Simulation summary

Ag2PbS2 (space group P-3m1) by PET-OMat-S (machine-learned potential) → lowest optical-branch frequency at the BZ center (negative for an imaginary mode) 43.53 1/cm
W2MoC3 (space group P-6m2) by r²SCAN → lowest optical-branch frequency at the BZ center (negative for an imaginary mode) 150.9 1/cm, phonon contribution to the basal-plane electrical resistivity at room temperature 10.60 uOhm cm, 300 K lattice-scattering resistivity along c 13.44 uOhm cm, EPC constant λ 0.168, electronic mean free path at room temperature 23.29 nm
Mg2N2Pb (space group P-3m1) by r²SCAN → lowest optical-branch frequency at the BZ center (negative for an imaginary mode) 54.36 1/cm
rutile stannic oxide, Pnnm before geometry optimization by PBEsol → lowest optical-branch frequency at the BZ center (negative for an imaginary mode) 103.0 1/cm, average κ_L at room temperature 38.48 W/(m K), κ_L perpendicular to c at room temperature 32.24 W/(m K), phonon thermal conductivity along the c-axis at room temperature 50.98 W/(m K), direction-averaged lattice contribution to the thermal conductivity at room temperature with every element isotopically pure 40.58 W/(m K); vs measured: thermal conductivity = 30.3 W/(m K) (ceramic, 311 K, 98% SnO2, bulk density 6.62 g/cm3), thermal conductivity = 55 W/(m K) (rutile, in the basal plane), thermal conductivity = 51.4 W/(m K) (tetragonal, single crystal, along c, 298 K, laser flash)
GeSi2Sn (space group Pmm2), +2.25% biaxial strain in (001), no Poisson relaxation by GFN1-xTB (tight binding) → lowest optical-branch frequency at the BZ center (negative for an imaginary mode) 68.63 1/cm
AlCuIr2 (space group P4/mmm) by LDA → lowest optical-branch frequency at the BZ center (negative for an imaginary mode) 74.28 1/cm
F3Mg3N (space group Pm-3m), (111) in-plane biaxial strain of +1.2% by PBE → lowest optical-branch frequency at the BZ center (negative for an imaginary mode) 171.4 1/cm
half-Heusler LuPtSb (space group F-43m) by LDA → lowest optical-branch frequency at the BZ center (negative for an imaginary mode) 144.7 1/cm
Cu3Au-type Ir3Nb, constrained to the HfIr3 lattice by revPBE → lowest optical-branch frequency at the BZ center (negative for an imaginary mode) 121.0 1/cm
δ-titanium dihydride (space group Fm-3m) by PBE → lowest optical-branch frequency at the BZ center (negative for an imaginary mode) 1108 1/cm
half-Heusler AsCoTi (space group F-43m), under an applied pressure of 5 GPa by PET-OMat-S (machine-learned potential) → lowest optical-branch frequency at the BZ center (negative for an imaginary mode) 258.6 1/cm
WC-type zirconium monosulfide (space group P-6m2) by GFN1-xTB (tight binding) → lowest optical-branch frequency at the BZ center (negative for an imaginary mode) 175.3 1/cm